First-principles data

Boltzmann equation in the hybrid HSE06 gives AlBe<sub>3</sub>AgO<sub>5</sub> [R3m] (temperature: 300) a mean relative phonon linewidth at 300 K (HSE06) of 0.5 % and a κ<sub>C</sub>/(κ<sub>P</sub> + κ<sub>C</sub>) at 300 K (phonon BTE, HSE06) of 0.00 %.